## AgCuSO4 [I-4]
r2SCAN + spin-orbit coupling results
r2SCAN band gap with spin-orbit coupling: 0.50 eV

## niobium diarsenide (NbAs2) [C2/m], initial structure: C2
MS2 results
remark: doubtful: it includes the strain energy of another functional's geometry
total energy with respect to the C2/m structure: -0.04 meV atom⁻¹

## cubic scandium oxide [Ia-3], N-N pair (N_{O}–N_{O})
HSE06 results
transition level ε(+2/+3) measured from the VBM: 1.77 eV
transition level ε(+2/+3) measured down from the CBM: 3.92 eV
transition level ε(+1/+2) measured from the VBM: 2.76 eV
transition level ε(+1/+2) measured down from the CBM: 2.93 eV
transition level ε(−2/+1) measured from the VBM: 3.17 eV
transition level ε(−2/+1) measured down from the CBM: 2.53 eV

## LaSn4 [Imma]
r2SCAN results
G-modulus: 20.8 GPa
Young's modulus: 55.3 GPa
negative ratio of transverse to axial strain: 0.33
density ρ: 7.25 g/cm3
bulk modulus: 54.0 GPa
A^U: 1.5

## MgZnSnO4 [Imma]
r2SCAN results
root-mean-square displacement of magnesium atoms along a at 298 K: 0.071 Å
b-axis RMS displacement of Mg at 298 K: 0.073 Å
r.m.s. amplitude of thermal vibration of Mg along the c-axis at T = 298 K: 0.072 Å
root-mean-square displacement of zinc atoms along a at 298 K: 0.077 Å
b-axis RMS displacement of Zn at 298 K: 0.072 Å
r.m.s. amplitude of thermal vibration of Zn along the c-axis at T = 298 K: 0.073 Å

## Pb3SSe2 [P-1], neutral Pb interstitial, cell size N_atoms = 24
PBEsol results
calculated HOMO-LUMO gap: 0.025 eV

## TaPdAu [Imm2]
r2SCAN results
ħω_p: 5.10 eV
rms Fermi velocity ⟨v_F²⟩^(1/2): 6.20 ×10⁵ m/s
figure of merit ρ_0λ: 12.2 ×10⁻¹⁶ Ω m²
ħω_p,min: 3.16 eV
largest principal plasma frequency: 6.78 eV
resistivity–mean free path product along the best axis: 7.46 ×10⁻¹⁶ Ω m²

## thallium hexafluoroarsenate (TlAsF6) [R-3], -1.5% (11-20) biaxial strain
PBEsol results
remark: without LO-TO splitting
highest Γ-point phonon frequency: 645 cm^-1

## lead uranate (PbUO4) [Pbcm]
HSE06 results
calculated direct band gap: 3.17 eV
calculated E_gap with SO coupling: 2.77 eV
calculated direct band gap with SOC: 2.83 eV

## fcc Al(100)/tetragonal MoSi2(001) junction
r2SCAN+rVV10 results
work of separation: 2.46 J/m^2
minimum atom–atom distance between film and substrate: 2.43 Å
contact potential difference: -0.279 eV

## BaNiO2 [Cmcm]
r2SCAN results
Fröhlich α for holes: 5.6
Frohlich parameter (electron): 4.8

## NiPdTeO6 [P42nm]
r2SCAN+U results
m* of holes parallel to the (001) plane: 8.1 mₑ
effective mass of holes in the c direction: 17 mₑ

## PdAuBi4 [I4/mcm]
r2SCAN+rVV10 results
average Bader volume of Pd: 19.5 Å^3
average Bader volume of Au: 23.7 Å^3
average Bader volume of Bi: 27.4 Å^3

## Y3Ni4Ga4 [I-43m]
r2SCAN results
saturation magnetic polarisation J_s: 0.095 T
spin polarization ratio at the Fermi level: 43 %

## Ba2Rh4InSn [P-3m1]
r2SCAN results
σ_abs/V for a small spherical nanoparticle in water at λ = 400–700 nm: 18 μm²/μm³
σ_abs/V for a small spherical nanoparticle in water at λ = 700–1350 nm: 5.3 μm²/μm³

## Ni3CuAl3 [R3m]
HSE06 results
density of states within about 0.2 eV of the Fermi energy: 0.426 states/eV per atom